Simulation summary

compound  symmetry  method  remark  result
TiIrGe  Pnma  r²SCAN  -  volume of the conventional unit cell (12 atoms) 182.8 Å³; volume per atom 15.23 Å³
ScMg₂  Fd3̄m, no. 227  r²SCAN  -  unit cell volume 560.9 Å³; number of formula units Z 8
LaPb₂  Cmmm, no. 65  SevenNet-l3i5 (machine-learned potential)  doubtful: it relaxed to a cell whose proportions differ from the given one's by over 8%  volume of the conventional unit cell (12 atoms) 382.4 Å³; volume per atom 31.87 Å³
RuNi₃GeSi₃  Pm, no. 6  DFT-LDA  -  cell volume V 98.53 Å³; number of formula units Z 1
KAgZn2F6  P4/mmm  HSE  -  cell volume V 134.2 Å³; number of atoms in the cell 10
LaRuZn  P6̄m2, no. 187  r²SCAN  -  cell volume (3 atoms) 65.22 Å³; volume per atom 21.74 Å³
TiMnAs  Pnma, no. 62  r²SCAN  -  conventional cell volume 175.2 Å³; number of atoms in the cell 12
Li3BaMg  Cm  r²SCAN  -  unit cell volume 901.5 Å³; number of atoms in the cell 30
CrSbI₆  C2, no. 5  r2SCAN+U+rVV10  -  volume of the conventional unit cell (Z = 2) 611.7 Å³
CuAl₃O₅  P3̄m1, no. 164  r²SCAN  -  unit cell volume (72 atoms) 684.0 Å³; volume per atom 9.500 Å³
C₁₈H₁₄N₂O₄  P1̄, no. 2  r2SCAN+rVV10  -  unit cell volume 345.0 Å³; number of formula units Z 1; volume per atom 9.080 Å³
ordered ZnS₀.₇₅Se₀.₂₅  I4/mmm, no. 139  r2SCAN+SOC  -  unit cell volume 269.8 Å³; number of atoms in the cell 16; volume per atom 16.87 Å³
ZnInVF₆  C2, no. 5  r2SCAN+U  -  unit-cell volume (Z = 2) 292.1 Å³; volume per atom 16.23 Å³
AgPbSI  P3m1, no. 156  r²SCAN  -  volume of the unit cell (Z = 1) 120.7 Å³; volume per atom 30.18 Å³
Hf₂Mo₃Ge₄  P2₁/c, no. 14  PET-OMAD-S (machine-learned potential)  -  conventional cell volume (18 atoms) 290.9 Å³
KBa₆GdZr₂Ti₆O₂₄  Cm, no. 8  r²SCAN  -  unit cell volume 1062 Å³; number of atoms in the cell 80; volume per atom 13.27 Å³
Ag₃TaSSe₃  R3m, no. 160  GGA-PBEsol  -  volume of the conventional unit cell (hexagonal axes, 24 atoms) 669.1 Å³
spinel LiTi2O4  Fd-3m  r2SCANh  -  unit-cell volume 587.4 Å³; number of atoms in the cell 56
B4 magnesium oxide  -  rigid-ion Morse (force field)  -  unit-cell volume 48.24 Å³; number of formula units Z 2
ordered HgSe₀.₈Te₀.₂  I4̄m2, no. 119  PBEsol+D3  -  cell volume 597.4 Å³; number of atoms in the cell 20; volume per atom 29.87 Å³
Ni₂Pd₂SbAs  P4mm, no. 99  r²SCAN  -  cell volume V 91.39 Å³; number of formula units Z 1
Y₃AgAl₃Ge₂  P6̄2m, no. 189  PET-OMat-S (machine-learned potential)  -  cell volume V (9 atoms) 184.8 Å³; volume per atom 20.54 Å³
V3Mo2Cr4  P-3m1  MACE-MPA-0 (machine-learned potential)  -  volume of the conventional unit cell 118.3 Å³; number of atoms in the cell 9
Cu₂MgSiSe₂S₂  C2, no. 5  HSE  -  cell volume V (Z = 2) 328.0 Å³; volume per atom 20.50 Å³
Ag₂IrWO₆  P2/m, no. 10  r²SCAN  -  unit cell volume (Z = 8) 1105 Å³
Co₂TeO₆  P312, no. 149  r2SCAN+U  -  unit cell volume (Z = 1) 94.14 Å³; volume per atom 10.46 Å³
Zr₂TiTe₆  C2/m, no. 12  DFT-LDA  -  cell volume 496.5 Å³; number of formula units Z 2
Al₃Sn  I4/mmm, no. 139  GGA-PBEsol  -  unit cell volume 151.8 Å³; number of formula units Z 2; volume per atom 18.98 Å³
TiIrAl5  P4/mmm  HISS  -  cell volume 111.7 Å³; number of formula units Z 1
HfZrInAl  P4mm  r²SCAN  -  unit cell volume 81.03 Å³; number of formula units Z 1; volume per atom 20.26 Å³
Lu₆Nb₃C₈  P1, no. 1  r²SCAN  -  unit cell volume (Z = 1) 242.8 Å³
chalcopyrite CdGeAs2  I-42d  DFT-LDA  -  unit-cell volume 391.9 Å³; number of atoms in the cell 16